Calculated properties

We ran r2SCAN+rVV10 with HSE06 band edges on antisite Te on the Ge sublattice (Te_Ge) in Ge8Te7Se (R3m) (site 3a at 0 0 0.5) (remark: further charges may be stable) and found that its zero-phonon line for hole capture in charge state 0 is 0.33 eV, its reorganization energy for hole capture by the q = 0 defect is 0.08 eV, its emission peak energy for radiative hole capture in charge state 0 is 0.25 eV and its photoluminescence linewidth at 300 K for recombination of a valence-band hole with the defect in charge state 0 is 0.16 eV.

When Hf4SiTe5 (C2/m) is calculated with r2SCAN+rVV10, the unscreened plasma frequency is 2.78 eV, the RMS Fermi velocity is 4.40 ×10⁵ m/s, the bulk resistivity × electron mean free path is 30.6 ×10⁻¹⁶ Ω m², the minimum unscreened plasma frequency is 1.67 eV, the maximum Drude plasma frequency is 3.70 eV and the ρλ product along the best axis is 19.1 ×10⁻¹⁶ Ω m².

When Ba3Bi2F12 (P1) is calculated with DFT (r2SCAN) (remark: has imaginary modes), the most negative phonon frequency is -49 cm⁻¹, the max. phonon frequency is 497 cm⁻¹ and the frequency of the highest longitudinal optical (LO) mode at the Γ point is 497 cm⁻¹.

When Ni4In3Ga2 (C2/m) is calculated with DFT (r2SCAN), the enthalpy of formation is -0.20 eV/atom.

We ran r2SCAN+rVV10 on LuTeBr (Pmmn) and found that its in-plane conduction-band effective mass is 0.72 m0, its electron DOS mass m_de is 1.5 m0, its 300 K effective density of conduction-band states N_C is 4.6e+19 cm⁻³, its energy separation between the two lowest conduction bands is 0.00 eV, its hole effective mass m_p* is 0.45 m0 and its hole effective mass parallel to the layers is 0.31 m0.

We ran DFT (r2SCAN) on Ti2PtGe2 (P4/mbm) and found that its elastic modulus C33 is 199.2 GPa, its elastic modulus C44 is 93.86 GPa, its ν_VRH is 0.291, its v_L (polycrystal) is 5.377 km/s, its speed of sound (shear waves, polycrystal) is 2.919 km/s and its Θ_D (elastic) is 387.1 K.

We ran DD-RSH-CAM on a S-for-O substitution (S_O) in Rh2O3(II)-type Al2O3 (site 8d at 0.15 0.39 0.4) (remark: further charges may be stable) and found that its ε(4+/2+) − E_v is 2.52 eV, its E_c − ε(4+/2+) is 6.81 eV, its ε(2+/0) − E_v is 3.14 eV and its E_c − ε(2+/0) is 6.19 eV.

When alpha-quartz-type FePO4 (P3121) is calculated with r2SCAN+U, the enthalpy of formation is -2.18 eV/atom. Experiment gives it a formation enthalpy of -2.189 eV/atom (α, 298 K).